First-principles data

Task: estimate the DFT-r2SCAN result for Cl6 S1 Tl2 (Fm-3m).
Answer: unit-cell volume 930.1 Å³ and number of atoms in the cell 36

Q: What does GFN1-xTB (tight binding) give for C2 Ge1 Si5 (Cmm2)?
A: The unit-cell volume (16 atoms) is 263.7 Å³.

Q: What does PET-OMAD-S+D3(BJ) (machine-learned potential) give for Na3TaSSe3 (R3m)?
A: The unit-cell volume (hexagonal axes, 24 atoms) is 960.6 Å³.

Q: What does SevenNet-0 (machine-learned potential) give for Al2 As1 B2 Bi3 (C2)?
A: The unit-cell volume is 383.3 Å³ and the number of atoms in the cell is 16.

Q: What does DFT-r2SCAN give for MoTc4Si3 (C2/m)?
A: The unit-cell volume is 431.4 Å³, the number of atoms in the cell is 32 and the volume per atom is 13.48 Å³.

Task: estimate the r2SCAN+rVV10 result for CaZn3Al (I4mm).
Answer: unit-cell volume (10 atoms) 188.3 Å³ and volume per atom 18.83 Å³

Q: What does DFT-PBE give for B6 Be1 Zn1 (R-3m)?
A: The unit-cell volume (hexagonal axes) is 435.4 Å³, the number of atoms in the cell is 48 and the volume per atom is 9.070 Å³.

Q: What does DFT-r2SCAN give for Sr5Si4 (C2/m)?
A: The unit-cell volume (Z = 2) is 531.0 Å³.

Task: estimate the SCAN+rVV10 result for Hf1 Mo1 Ta1 W1 (P4mm).
Answer: unit-cell volume (Z = 1) 68.01 Å³ and volume per atom 17.00 Å³

Q: What does PET-OMat-S (machine-learned potential) give for Cd1 Co4 O5 (I-4m2)?
A: The unit-cell volume is 261.8 Å³, the number of formula units Z is 2 and the volume per atom is 13.09 Å³.

Task: estimate the DFT-r2SCAN result for Cd2Pb3S3Se2 (Imm2).
Answer: unit-cell volume 654.8 Å³ and number of formula units Z 2

Task: estimate the DFT-PBEsol result for PdSi2 (Fm-3m).
Answer: unit-cell volume 190.3 Å³ and number of atoms in the cell 12

Q: What does DFT-r2SCAN give for Fe1 Mn1 V6 (P4/mmm)?
A: The unit-cell volume (Z = 1) is 101.7 Å³.

Task: estimate the rVV10 result for HfSTe (C2/m).
Answer: unit-cell volume (12 atoms) 339.8 Å³

Task: estimate the DFT-r2SCAN result for Al1 As1 Mn2 O3 Sr1 (I4mm).
Answer: unit-cell volume 224.0 Å³ and number of atoms in the cell 16

Q: What does r2SCAN+U give for O20 Si1 V7 (P-1)?
A: The unit-cell volume is 767.8 Å³ and the number of atoms in the cell is 56.

Q: What does SevenNet-l3i5 (machine-learned potential) give for In1 Li2 Mg1 (I4/mmm)?
A: The unit-cell volume (8 atoms) is 151.1 Å³ and the volume per atom is 18.89 Å³.

Q: What does r2SCAN+D3(BJ) give for S4 Se2 V3 (P3m1)?
A: The unit-cell volume (9 atoms) is 165.1 Å³.

Task: estimate the TPSS result for MgTaAu2 (P4/mmm).
Answer: unit-cell volume 69.79 Å³ and number of formula units Z 1

Task: estimate the BEEF-vdW result for Ni1 O1 Se1 (P2_13).
Answer: unit-cell volume 162.4 Å³, number of formula units Z 4 and volume per atom 13.54 Å³

Q: What does DFT-r2SCAN give for O'-form P2O5?
A: The unit-cell volume (28 atoms) is 328.4 Å³.

Q: What does DFT-r2SCAN give for Fe3Co4Ga (Im-3m)?
A: The unit-cell volume is 183.5 Å³ and the number of atoms in the cell is 16.

Q: What does PET-OMAD-S (machine-learned potential) give for Mg2Sn2As3 (R3m)?
A: The unit-cell volume (hexagonal axes, Z = 3) is 480.0 Å³.

Q: What does WC give for Co3 Mn1 (Pm-3m) (remark: doubtful)?
A: The unit-cell volume is 40.02 Å³, the number of atoms in the cell is 4 and the volume per atom is 10.01 Å³.